Computed values

At the r²SCAN+rVV10 level, ZnPtO₃ in R3̄, no. 148 shows a magnetic moment per atom of 0.00 μB per atom.
According to DFT-r2SCAN, Ti3InN in C2/m has a volume per atom of 15.0 Å³ per atom.
According to DFT-r2SCAN, La₂PdCu in P2₁/m, no. 11 has a volume per atom of 25.5 Å³ per atom.
At the DFT-HSE06 level, WMoSi₂ in P2₁/m, no. 11 shows an E_f of -0.25 eV atom⁻¹.